Calculated properties

SrCaPt4 in F-43m
functional: r2SCAN meta-GGA
remark: metallic, and in good metals electrons carry most of the heat
B/G: 2.37
longitudinal wave speed c_L: 4.09 km/s
sound velocity v_T (shear mode): 2.12 km/s
average acoustic velocity: 2.38 km/s
Debye characteristic temperature: 264 K
theoretical minimum κ_L: 0.64 W/mK

hexagonal Co2 Zn3 Zr3 in #189
functional: r2SCAN meta-GGA
average atomic basin volume of zirconium from Bader analysis: 14.6 Å^3
average atomic basin volume of cobalt from Bader analysis: 17.1 Å^3
average atomic basin volume of zinc from Bader analysis: 18.4 Å^3

Cs2(OH)F in P21/m
functional: r2SCAN meta-GGA
V_zz at the O nucleus: 15.5 ×10²¹ V/m²
asymmetry parameter η of the O EFG tensor: 0.02
magnitude of the O quadrupole coupling constant: 9.57 MHz
highest O NQR frequency: 2.87 MHz
V_zz at the H nucleus: 4.89 ×10²¹ V/m²
asymmetry parameter η of the H EFG tensor: 0.02

orthorhombic Ba2 O5 Se1 in #62
functional: r2SCAN meta-GGA
magnetic moment: 0.00 μ_B/atom